Crystal	Symmetry	Case	Theory	Remark	Result
AgAsBa2	#166	-	r2SCAN+rVV10	-	conduction-band density-of-states effective mass 0.81 m_0; effective DOS Nc (T = 300 K) 1.8e+19 cm^-3; energy difference between the first and second conduction bands 0.86 eV; mh* 2.5 m_0; valence-band density-of-states effective mass 7.5 m_0; Nv at 300 K 5.2e+20 cm^-3
La6P2Se3Sn	#12	-	r2SCAN+rVV10	-	mean ε2 over 800–2500 nm (interband only, no Drude term) 5.8
AlCsSe2	#15	-	TASK	-	directionally averaged hole effective mass (harmonic mean) 1.758 m_0
ordered Ge0.125Si0.875	#25	-	GFN1-xTB (tight binding)	-	volume 22.3 A^3/atom
Rb2Ag2SeTe	P-6m2	-	DFT (r2SCAN)	doubtful: the gap is so narrow that the bands may be inverted	effective mass of electrons 0.10 m_0
N2NbO2Ta	#12	-	r2SCAN with spin–orbit coupling	-	r2SCAN+SOC band gap 2.33 eV
HfTa2TiO8	P2/m	-	hybrid DFT (HSE06)	-	calculated VBM–CBM gap 0.00 eV
high-temperature clinoenstatite (MgO3Si)	-	hole carriers	HSE06 with spin–orbit coupling	-	thermopower at 600 K for a doping level of 1e+18 cm⁻³ 745 uV/K; thermopower at 600 K for a doping level of 1e+19 cm⁻³ 547 uV/K; thermopower at 600 K for a doping level of 1e+20 cm⁻³ 349 uV/K; thermopower at 600 K for a doping level of 1e+21 cm⁻³ 155 uV/K